{"compound": "Sc₄PbBa₂O₉", "space_group": "R3̄m", "method": "AM05", "remark": "doubtful: it includes the strain energy of another functional's geometry", "energy of mixing from Ba3Sc4O9 and Pb3Sc4O9 in the R-3m structure [meV/atom]": 27.71}